First-principles data

At the DFT-HSE06 level, C18F16 [P-1] shows a calculated band gap of 3.53 eV. At the DFT-r2SCAN level, La2Au3Ga [Pmm2] shows a V/N of 23.9 Å3/atom. According to r2SCAN+rVV10 with HSE06 band edges, Imma MgB7(010) covered by I4/mmm Bi2O2Se(103) has a hole barrier from Bi2O2Se into MgB7 of -0.21 eV. At the TPSSh level, Ca4PbBi2O2 [Pmm2] shows a calculated band gap of 1.02 eV. According to DFT-r2SCAN, La2FeC4 [Ibam] has a resistivity × MFP, worst axis of 88.2 ×10⁻¹⁶ Ω m². According to DFT-r2SCAN, Mn2Ni3Pt3 [Pmmm] has an elastic constant C11 of 268 GPa, an elastic constant C12 of 158 GPa, an elastic constant C13 of 165 GPa, an elastic constant C22 of 278 GPa, an elastic constant C23 of 152 GPa and an elastic constant C33 of 278 GPa. At the r2SCAN+rVV10 level, Bi6MnSe10 [R-3m] shows a m* of holes parallel to the (001) plane of 0.67 m₀ and a m_h* along c of 1.8 m₀. At the r2SCAN + spin-orbit coupling level, ErB2C2 [P4/mbm] (remark: The undoped crystal's own electrons and holes change the coefficient by 10 μV/K or more up to 10²¹ per cm³ at 300 K, up to 10²¹ at 600 K and up to 10²¹ at 900 K, and the second set's often at heavier doping and lower temperature too. Those values, of which some even have their sign reversed, hang on the overlap, and on giving electrons and holes the same relaxation time. r2SCAN can close a real gap. In the DFT code and without spin-orbit coupling, HSE06 gives these bands no gap) shows a S_undoped(300 K) with DOS scattering of -6 μV K⁻¹, a S_undoped(600 K) with DOS scattering of -4 μV K⁻¹ and a S_undoped(900 K) with DOS scattering of -2 μV K⁻¹. According to DFT-r2SCAN, the (102) surface of Mg4ZnSe5 [P21] has a surface energy of 0.47 J m-2. According to DFT (LDA), NaLi2IrH6 [P-3m1] has a bulk modulus B_0 of 28 GPa. According to DFT-r2SCAN, the (111) facet of BaGeMoO6 [Fddd] has a surface energy of 0.59 J m-2. According to DFT-r2SCAN, Mg2Rh2Zn3 [C2/m] has a plasma frequency ω_p of 4.31 eV, a √⟨v_F²⟩ of 6.31 ×10⁵ m/s, an electrical resistivity times electron MFP of 17.9 ×10⁻¹⁶ Ω m², an ω_p,min of 3.71 eV, a maximum plasma frequency of 4.98 eV and a ρλ product along the best axis of 14.0 ×10⁻¹⁶ Ω m². At the DFT-r2SCAN level, HfPtZn2 [Cmcm] shows a magnetization M of 0.00 μB/atom. At the r2SCAN+rVV10 level, Fm-3m Al(100) on P21/c ZrO2(110), fit 2 (remark: this method failed a lab check: work of separation) shows a W_sep of 1.24 J m-2. At the DFT-r2SCAN level, LiAmO2 [Pnma] shows an Am 6d partial density of states at the Fermi level per eV per Am atom of 0.031, an Am 5f partial density of states at the Fermi level per eV per Am atom of 0.90 and an O 2p partial density of states at the Fermi level per eV per O atom of 0.063. According to r2SCAN+rVV10, Rb3Y3NpS8 [R-3m] has a rubidium electric field gradient (V_zz) of -6.16 ×10²¹ V/m², a quadrupole asymmetry parameter for rubidium of 0.48, a magnitude of the Rb quadrupole coupling constant of 19.9 MHz, a frequency of the uppermost Rb NQR line of 10.3 MHz, an yttrium electric field gradient (V_zz) of 2.40 ×10²¹ V/m² and a quadrupole asymmetry parameter for yttrium of 0.07. According to DFT-r2SCAN, SrRuIrSn2 [P4/nmm] has a Sn 5p orbital occupancy per atom of 2.7 and a mean energy of the filled tin 5p states measured from the Fermi level of -3.10 eV. According to DFT-HSE06, Ca2AgRuO6 [R3] has a calculated minimum direct energy gap of 1.11 eV. At the r2SCAN+rVV10 with HSE06 band edges level, a selenium-site vacancy (V_Se) in Ga7Se10 [R32] (crystallographic site 9d, x/a = 0.59, y/b = 0, z/c = 0) (remark: further charges may be stable) shows an emission linewidth at 300 K for hole capture by the -1 charge state of 0.30 eV. According to DFT-HSE06, the (101) facet of Cu2GaBSe4 [I-4] (Se-terminated, with B, Se and Ga beneath, from the bulk band edges) has a surface ionization energy of 5.80 eV. According to DFT-HSE06, the (100) facet of SmSF [P4/nmm] (SmSF-terminated, with SmSF beneath, from the bulk band edges) (remark: 4f levels left out) has a CBM depth below vacuum of 3.97 eV. According to r2SCAN with HSE06 band edges, oxygen-site nitrogen (N_O) in BaBe2Si2O7 [Pmn2_1] (Wyck. 2a, frac. coords. 0 0.78 0.41) has a ZPL position for electron capture by a center of charge 0 of 4.88 eV. At the r2SCAN+rVV10 level, the (211) facet of Li4CuGa2AsS8 [P-42m] shows a surface energy of 0.70 J m-2. At the DFT-r2SCAN level, NbNi2Rh [Pmmn] shows a formation energy from the elements of -0.38 eV per atom.